First-principles data

r2SCAN+rVV10, from the optical spectrum run on orthorhombic LiBaPo₃ [Cmcm, no. 63] finished: plasma frequency ω_p of the free electrons = 5.69 eV
PBEsol, from the optical spectrum run on orthorhombic ZrW₂B₄ [Immm, no. 71], wavelength: 633, thickness: 10 finished: plasma frequency ω_p of the free electrons = 5.70 eV
PBEsol, from the optical spectrum run on cubic PtAlSi [F-43m, no. 216], wavelength: 633, thickness: 10 finished: plasma frequency ω_p of the free electrons = 7.11 eV
r2SCAN+rVV10, from the optical spectrum run on ThTe [Fm-3m] finished: plasma frequency ω_p of the free electrons = 5.30 eV